DFT results

We ran HSE06 on Zn2HgMgS4 (I-42m) and found that its net moment is 0.00 μB per formula unit.
We ran r2SCAN0 on SnMn3 (P6_3/mmc) (remark: in its own antiferromagnetic order) and found that its net magnetic moment is 0.00 μB per formula unit.
When Li4Pt9H27 (P-3m1) is calculated with r2SCAN, the net moment is 0.00 μB per formula unit.
We ran r2SCAN+rVV10 on Hg3O5Te (P3m1) and found that its total spin moment per formula unit is 0.00 μB.
We ran r2SCAN+U on GaMnBaF7 (C2/c) and found that its magnetic moment is 0.00 μB per formula unit.
When TaLa6O12 (P-1) is calculated with PBE0 (remark: the magnetic order is undecided), the net moment is 1.00 μB/formula unit.
When Pu2MgI6 (C2/m) is calculated with r2SCAN+rVV10, the net moment per formula unit is 12.00 μB.
When Ca4Pd3RhF16 (P-1) is calculated with HSE06, the net moment per formula unit is 0.00 μB.
When orthorhombic NaClO4 (Cmcm) is calculated with r2SCAN, the magnetic moment is 0.00 μB per formula unit.
We ran r2SCAN+rVV10 on P4O6S (P2_1/c) and found that its total magnetic moment per formula unit is 0.00 μB.
When AuNi2Fe (P4/mmm) is calculated with r2SCAN, the magnetic moment is 4.74 μB/formula unit.
We ran r2SCAN on BaSF (Cmce) and found that its total magnetic moment per formula unit is 0.00 μB.
When SnGaBaH (P3m1) is calculated with r2SCAN, the net magnetic moment is 0.00 μB/formula unit.
When Re3TaSe6Te2 (P-6m2) is calculated with LDA, the total spin moment is 0.00 μB/formula unit.
We ran r2SCAN on Cr7Ge (P4/mmm) and found that its magnetic moment is 2.02 μB/formula unit.
When RuSr2LiO6 (I4/m) is calculated with r2SCAN+SOC, the total magnetic moment is 0.99 μB per formula unit.
We ran LDA on VMoSe4 (Pc) (remark: another spin order may be lower) and found that its net magnetic moment per formula unit is 1.02 μB.
We ran r2SCAN on Ir4Si5 (P-4c2) and found that its net moment is 0.00 μB/formula unit.
When MgSc3H4 (P4/mmm) is calculated with PBE, the total spin moment is 0.00 μB per formula unit.
When ScAg2In (Fm-3m) is calculated with r2SCAN, the total magnetic moment is 0.00 μB per formula unit.
When FeIr2Rh2 (Cm) is calculated with PBEsol (remark: not the ground state), the total magnetic moment is 2.74 μB/formula unit.
When MnPO3 (C2/m) is calculated with rev-vdW-DF2, the net moment is 0.00 μB per formula unit.
When Co3NiAs8 (Cm) is calculated with r2SCAN, the total spin moment per formula unit is 0.00 μB.
When WVS4 (P-6m2) is calculated with LDA, the magnetic moment per formula unit is 0.19 μB.